{"compound": "CsPH", "space_group": "P1", "method": "HSE", "cell volume (Z = 2) [Å³]": 199.1}